With r2SCAN+rVV10, we obtain for Au2 O7 Se2 [Pba2] a cell volume V (Z = 2) of 313.7 Å³ and a volume per atom of 14.26 Å³. Calculations on Cd1 S2 Se2 Zn3 [P3m1] with DFT (PBE) yield a cell volume of 185.9 Å³ and a number of atoms in the cell of 8. Calculations on CaZrSiS2 [P4/nmm] with r2SCAN meta-GGA yield a unit cell volume (Z = 2) of 195.4 Å³. Calculations on Rh1 Y2 [I4/mcm] with r2SCAN meta-GGA yield a volume of the unit cell (12 atoms) of 296.0 Å³. With r2SCAN meta-GGA, we obtain for Ba4 Ge3 O10 [C2/c] a cell volume of 1149 Å³ and a number of atoms in the cell of 68. With r2SCAN meta-GGA, we obtain for NbAgZn [Cmme] a cell volume (12 atoms) of 198.1 Å³ and a volume per atom of 16.51 Å³. With LC-ωPBE, we obtain for Hg3 Mg1 S4 [C2/m] a volume of the conventional unit cell of 338.6 Å³ and a number of atoms in the cell of 16. With revPBE, we obtain for spinel CuRh2S4 [Fd-3m] a conventional cell volume (Z = 8) of 979.4 Å³ and a volume per atom of 17.49 Å³. With r2SCAN meta-GGA, we obtain for Gd2 O2 Se1 [P-3m1] a unit-cell volume of 90.20 Å³, a number of formula units Z of 1 and a volume per atom of 18.04 Å³. With PET-OMat-S (machine-learned potential), we obtain for B2 NiMn a cell volume of 24.71 Å³, a number of atoms in the cell of 2 and a volume per atom of 12.35 Å³. With r2SCAN+rVV10, we obtain for C15H11NOS2 [P-1] a cell volume V (Z = 2) of 628.2 Å³. Calculations on Ba2Hg4Si3GeO14 [Pm] with r2SCAN meta-GGA yield a conventional cell volume of 366.3 Å³ and a number of atoms in the cell of 24. With SCAN+rVV10, we obtain for RuAg2O2F4 [C2/m] a volume of the unit cell (18 atoms) of 244.2 Å³. With HSE06 hybrid DFT, we obtain for Ag4 Ge3 Sr1 [P4/mmm] a volume of the unit cell (8 atoms) of 167.6 Å³. With DFT (PBEsol), we obtain for Ag1 Mo3 [Cmmm] a unit-cell volume of 125.1 Å³, a number of formula units Z of 2 and a volume per atom of 15.64 Å³. Calculations on Hg1 O42 P12 Tl23 [P3] with r2SCAN meta-GGA yield a unit-cell volume (156 atoms) of 2647 Å³ and a volume per atom of 16.97 Å³.